Calculated properties

PET-OMAD-S (machine-learned potential) predicts that 2H-ZnS (input structure: wurtzite (B4)) has a lowest optical phonon at the zone centre (negative if imaginary) of 71.43 cm⁻¹, a mean linear thermal expansion coefficient at 300 K of 8.506 10⁻⁶/K, a thermal expansion coefficient across the c axis at 300 K of 8.646 10⁻⁶/K, a thermal expansion coefficient along the c axis at 300 K of 8.227 10⁻⁶/K, a mean Grüneisen parameter at 300 K of 0.984 and a heat capacity at constant pressure at 300 K of 45.34 J/(mol K). In experiments on it, the linear thermal expansion coefficient is 6.2 10⁻⁶/K (wurtzite 2H, 298 K, average coefficient). In experiments on ZnS (phase not stated), the heat capacity is 45.6 J/(mol K) (296 K, CVD, standard grade). In experiments on ZnS (zincblende, F-43m), the Grüneisen parameter is -0.14 (low-temperature limit, from thermal expansion). PBEsol, harmonic gives O6 Pb2 Te1 Zn1 (space group R3) (element: Te) a ratio of the lowest phonon gap's upper edge to its lower (1 if there is no gap) by PBEsol of 1.03, a zero-point energy by PBEsol of 50.3 meV per atom, a vibrational entropy at 298 K by PBEsol of 284 J/(mol K), a harmonic heat capacity at 298 K by PBEsol of 209 J/(mol K) and a mean frequency of Te's vibrations by PBEsol of 241 cm⁻¹. self-consistent phonons (a learned potential corrected by PBEsol, on DFT's structure as the potential relaxed it when warm) predicts that Sm2O2Te (space group I4/mmm) has a temperature from which it is stable by SCPH as relaxed by a learned potential corrected to PBEsol of 0.0 K, a static frequency of the softest mode that doubles the cell at 1200 K by SCPH in a potential corrected to PBEsol of 30 cm⁻¹, a static frequency of the lowest optical mode at Γ at 1200 K by SCPH in a potential corrected to PBEsol of 67 cm⁻¹, a static frequency of the lowest optical mode at Γ, if it's polar, at 1200 K by SCPH in a potential corrected to PBEsol of 67 cm⁻¹, a lowest static frequency in the superlattice at 1200 K by SCPH in a potential corrected to PBEsol of 19 cm⁻¹ and a vibrational entropy at 1200 K by SCPH in a potential corrected to PBEsol of 316.0 J/(mol K). PBEsol, quasi-harmonic to first order, at constant pressure, with the electrons' part, if any predicts that HgTl3Bi (space group R3m) has a heat capacity at constant pressure at 300 K by PBEsol of 135.5 J/(mol K).